Calculated properties

Within GGA-PBEsol, alpha-diplatinum silicide (at 3 GPa) (remark: without LO-TO splitting) is found to have a top optical phonon of 351 cm-1.
B4 magnesium selenide was studied in GGA-PBEsol (remark: without LO-TO splitting), where its top optical phonon equals 289 cm-1.